| crystal | symmetry | case | method | result |
|---|---|---|---|---|
| 2H-VS2 | - | double counting: fixed, bands: r2scan, kelvin: 600 | r²SCAN+DMFT at 600 K with a fixed double counting | magnetic-ion PDOS normalized to the total DOS at the poorer DMFT gap edge (0 when the gap is absent or determined by a wide band) 0.00 %; electronic heat capacity coefficient by DMFT 10.8 mJ/(mol K²) |
| MgPd2Zn2 | #12 | - | r2SCAN | E_above_hull 54 meV atom⁻¹; cohesive energy 3.09 eV per atom; DOS(EF) 0.23 per eV per atom; γ_bare 2.65 mJ/(mol K²); crystal density 8.29 g/cm3 |